{"formula": "YPb2SbO6", "sg": "C2/m, monoclinic", "case": "applied [001]–[010] shear of +1.5%", "xc": "r²SCAN", "lowest q = 0 optical phonon frequency ν_opt (minus sign if imaginary) [1/cm]": -41.82}
{"formula": "InHfS2", "sg": "R-3m, rhombohedral", "xc": "r²SCAN", "indium 5s density of states at the Fermi energy per eV per indium atom": 0.12, "indium 5p density of states at the Fermi energy per eV per indium atom": 0.44, "hafnium 5d density of states at the Fermi energy per eV per hafnium atom": 0.76, "sulfur 3p density of states at the Fermi energy per eV per sulfur atom": 0.094}
{"formula": "Be6SiO8", "sg": "Cmc21, orthorhombic", "xc": "HSE06", "theoretical direct band gap [eV]": 8.65}
{"formula": "LaYTl2S4", "sg": "P2/m", "case": "+0.8% biaxial strain in the (001) plane", "xc": "LDA", "theoretical smallest direct gap [eV]": 1.816}